Simulation summary

formula, space group, theory, incompressibility [GPa], experiment
Mg2Y, I4/mmm, DFT-LDA, 43, -
Np2C3, I-43d, r2SCAN meta-GGA, 115, -
rhombohedral RbTi2(PO4)3, R-3c, PBE+D3, 116, "bulk modulus = 104 GPa (R-3c, single crystal, high-pressure single-crystal XRD)"
tetragonal Y5GeSe4, I4/m, r2SCAN meta-GGA, 79, -
orthorhombic rubidium copper tantalum sulfide (Rb2CuTaS4), Fddd, r2SCAN meta-GGA, 20, -
triclinic CdGaAlSeS2Te, P1, HISS, 41, -
rhombohedral intermetallic LaPd4In2Al, R-3m, r2SCAN meta-GGA, 102, -
rhombohedral La2OSeF2, R-3m, GGA-PBEsol, 100, -
tetragonal beryllium platinum sulfide (BePtS2), P-4m2, r2SCAN meta-GGA, 116, -
orthorhombic intermetallic MnPd11, Immm, r2SCAN meta-GGA, 177, -
monoclinic platinum indium germanide (Pt11InGe24), P2/m, r2SCAN meta-GGA, 109, -
Ca2TeCl2, P-3m1, r2SCAN+rVV10, 41, -